First-principles data

Q: What does DFT (r2SCAN) give for zinc blödite (Na2Zn(SO4)2·4H2O)?
A: The energy above the convex hull is 0.0 meV/atom, the cohesive energy (E_coh) is 3.94 eV per atom and the ρ is 2.55 g/cm³.

Task: estimate the r²SCAN+rVV10 result for CsNa2VSe4 [I-42m].
Answer: energy above the convex hull 40 meV/atom, cohesive energy (E_coh) 3.47 eV per atom and ρ 3.65 g/cm³

Task: estimate the DFT (r2SCAN) result for Ra2PtH6 [Cmce].
Answer: energy above the convex hull 0.0 meV/atom, cohesive energy (E_coh) 3.12 eV per atom, ρ 7.61 g/cm³ and DFT+SOC formation energy -0.604 eV per atom

Task: estimate the DFT (r2SCAN) result for Pu3MgAu4 [Pmmm, #47].
Answer: energy above the convex hull 13 meV/atom, cohesive energy (E_coh) 3.75 eV per atom, ρ 14.4 g/cm³ and DFT+SOC formation energy -0.593 eV per atom

Q: What does r²SCAN+rVV10 give for RaGa2SiSe6 [P1, #1]?
A: The energy above the convex hull is 0.0 meV/atom, the cohesive energy (E_coh) is 3.93 eV per atom, the ρ is 5.40 g/cm³ and the DFT+SOC formation energy is -1.052 eV per atom.

Q: What does r²SCAN+rVV10 give for Ca3SbTe [Cmce, #64]?
A: The energy above the convex hull is 89 meV/atom, the cohesive energy (E_coh) is 3.71 eV per atom, the ρ is 3.88 g/cm³ and the DFT+SOC formation energy is -1.317 eV per atom.

Task: estimate the r²SCAN+rVV10 result for Na3La3UTe8 [R-3m].
Answer: energy above the convex hull 38 meV/atom, cohesive energy (E_coh) 4.29 eV per atom, ρ 5.40 g/cm³ and DFT+SOC formation energy -1.484 eV per atom

Q: What does DFT (r2SCAN) give for KLiBeO2 [C2/c, #15]?
A: The energy above the convex hull is 25 meV/atom, the cohesive energy (E_coh) is 4.57 eV per atom and the ρ is 2.85 g/cm³.